With DFT (r2SCAN), we obtain for Fe2Rh3Pd in P4/mmm, tetragonal a width of hyperbolic range of 0.00 eV and a mean interband ε2 from 800 to 2500 nm of 45.